Formula	Space group	Case	Functional	Remark	Result
triclinic CuAu2PS4	No. 1	300 K	r²SCAN	-	50% thermal conductivity accumulation frequency at 100 nm grain size 25 cm⁻¹; 90% thermal conductivity accumulation frequency at 100 nm grain size 71 cm⁻¹
rhombohedral HgMnBr4	No. 166	-	r2SCAN+U+rVV10	-	Mn spin moment magnitude (with SOC) 4.59 μB; total spin moment M_spin with spin–orbit coupling (SOC) 5.00 μB per formula unit
PbSb2O6-type CaSb2O6	P-31m	Sb vacancy	r2SCAN with HSE06 band edges	-	acceptor ionization energy (-1/0) 2.63 eV; (-1/0) level's depth below the conduction band minimum 2.15 eV; (-2/-1) level relative to the valence band maximum 3.31 eV; (-2/-1) level's depth below the conduction band minimum 1.47 eV; (-3/-2) level relative to the valence band maximum 3.68 eV; (-3/-2) level's depth below the conduction band minimum 1.10 eV
monoclinic Sr2CrUO6	No. 14	-	r2SCAN+U shifted to the HSE06 gap	-	refractive index along the b axis at 589 nm 2.11; refractive index at 589 nm at 7° to the c axis 2.11; refractive index (589 nm, nearly ⊥ bc plane) 2.12
monoclinic Sr2BiMgO6	No. 14	-	r²SCAN	-	DOS at E_F with SOC 0.60 per eV per atom
orthorhombic iron diboride (FeB2)	No. 62	-	r²SCAN	-	density-of-states mass of conduction electrons 2.1 mₑ; conduction-band effective DOS at 300 K 7.7e+19 cm^-3; gap to the next-higher conduction band 0.00 eV; hole effective mass 0.94 mₑ; DOS effective mass m*_DOS (holes) 1.4 mₑ; valence-band effective DOS at 300 K 4.3e+19 cm^-3
tetragonal HfZnGa6	No. 123	-	r²SCAN	metallic, and in good metals electrons carry most of the heat	Pugh's ratio B/G 2.33; longitudinal speed of sound 4.13 km s⁻¹; shear wave velocity 2.16 km s⁻¹; Debye sound velocity v_D 2.42 km s⁻¹; Debye temperature T_D 281 K; minimum lattice contribution to the thermal conductivity 0.72 W/(m K)
monoclinic lanthanum vanadate (LaVO4)	No. 14	Cl_O defect, Wyckoff position 4e at (0.34, 0.61, 0.02)	r2SCAN with HSE06 band edges	further charges may be stable	(0/+1) level relative to the valence band maximum 3.38 eV; donor ionization energy (0/+1) 1.77 eV
orthorhombic SrCaAuCu	No. 38	-	PET-OMAD-S (machine-learned potential)	-	polycrystalline shear modulus in the Voigt-Reuss-Hill approximation 18.90 GPa; Young's modulus E in the Hill approximation 48.98 GPa; Poisson's ratio (Voigt–Reuss–Hill average) 0.296; longitudinal wave speed c_L in a polycrystal 3.223 km s⁻¹; polycrystalline shear wave velocity 1.735 km s⁻¹; Debye temperature from elastic constants 195.5 K
orthorhombic Y5MgAg6	No. 71	-	r²SCAN	-	bulk modulus B 68 GPa
CaTa2O6	Pnma	-	r²SCAN	-	valence-band separation E_v1 − E_v2 0.00 eV
monoclinic RbLiTlF5	No. 15	-	r²SCAN	-	mean atoms-in-molecules (AIM) charge on Rb 0.92 e; mean atoms-in-molecules (AIM) charge on Li 0.92 e; mean atoms-in-molecules (AIM) charge on Tl 1.95 e; mean atoms-in-molecules (AIM) charge on F -0.76 e